DFT results

## UOs4P12 (space group #204)
r2SCAN meta-GGA results
N(E_F): 0.040 per eV per atom

## amorphous Zr-Ta-Lu-O (cation ratio Zr:Ta:Lu = 53:40:7)
r2SCAN+rVV10 results
remark: a learned potential made the glass; this method failed its lab check; its conductivities tend to be low
harmonic (Allen-Feldman) thermal conductivity at 600 K: 0.983 W m-1 K-1

## CsK2Ho(PO4)2 (space group #164)
r2SCAN shifted to the HSE06 gap results
remark: 4f levels left out
direct absorption onset at α = 1 μm⁻¹: 7.18 eV
calculated excess of the optical onset over the energy gap: 0.38 eV
direct absorption onset at α = 10 μm⁻¹: 7.78 eV
absorption coefficient at 589 nm from direct transitions: 0.00 per μm
theoretical maximum power conversion efficiency of a 0.5 μm thick solar cell from direct absorption: 0.0 %

## AgBiGe2S6 (space group #15)
r2SCAN meta-GGA results
principal component of the electric field gradient at the silver site: -15.8 ×10²¹ V/m²
silver electric field gradient (EFG) asymmetry parameter: 0.32
principal component of the electric field gradient at the bismuth site: -2.54 ×10²¹ V/m²
bismuth electric field gradient (EFG) asymmetry parameter: 0.38
absolute value of eQV_zz/h at the bismuth nucleus: 25.9 MHz
highest Bi NQR frequency: 4.27 MHz

## LiCrW2O8 (space group C2/c)
r2SCAN+U results
RMS atomic displacement (W, a axis, 298 K): 0.062 Å
square root of the b-axis mean-square displacement of W at 298 K: 0.058 Å
u_rms,∥c(W, 298 K): 0.052 Å
RMS atomic displacement (O, a axis, 298 K): 0.075 Å
square root of the b-axis mean-square displacement of O at 298 K: 0.077 Å
u_rms,∥c(O, 298 K): 0.073 Å

## AgCu3 (space group #123), (110) surface, d_slab = 9.5 Å
BEEF-vdW results
average DOS within approximately ±0.2 eV of the Fermi level: 0.270 states/eV per atom

## Cu2GaAlSe4 (space group #121), Cu_Ga center
r2SCAN with HSE06 band edges results
remark: further charges may be stable
number of unpaired electrons in the 0 charge state: 2
number of unpaired electrons in the -1 charge state: 1
number of unpaired electrons in the -2 charge state: 0.00

## Al3MoC4 (space group #166)
BEEF-vdW results
mean atomic volume: 10 Å3/atom

## Mg2HfTa3N6 (space group #12)
r2SCAN meta-GGA results
⟨V_Bader⟩(Mg): 4.5 Å³
⟨V_Bader⟩(Hf): 10.4 Å³
⟨V_Bader⟩(Ta): 10.9 Å³
⟨V_Bader⟩(N): 12.4 Å³

## Pd3CrS4 (space group #215)
HSE06 hybrid DFT results
calculated E_gap: 0.0 eV

## RbCdPuS3 (space group #11)
r2SCAN+rVV10 shifted to the HSE06 gap results
calculated excess of the optical onset over the energy gap: 0.21 eV
direct absorption onset at α = 10 μm⁻¹: 3.46 eV
absorption coefficient at 589 nm from direct transitions: 0.075 per μm
theoretical maximum power conversion efficiency of a 0.5 μm thick solar cell from direct absorption: 14.8 %

## Cs2Cu2HfSe4 (space group #21)
r2SCAN+rVV10 results
ΔE_hull: 5 meV/atom
E_coh: 4.20 eV atom⁻¹
ρ_calc: 5.87 g/cm3
heat of formation with spin-orbit effects included: -1.161 eV atom⁻¹